DFT results

1. Al$_{3}$Ba/amorphous HfSiO$_{4}$ stack: r2SCAN with HSE06 band edges (remark: a learned potential made the glass; doubtful) barrier height Φ$_{Bp}$ 5.15 eV